{"formula": "CaZn₂Sb₂", "sg": "P3̄m1, no. 164", "xc": "PET-OMAD-S (machine-learned potential)", "cell volume (5 atoms) [Å³]": 123.4}
{"formula": "CsLiHgTe2", "sg": "I-4m2", "xc": "AM05", "unit-cell volume [Å³]": 333.5, "number of atoms in the cell": 10}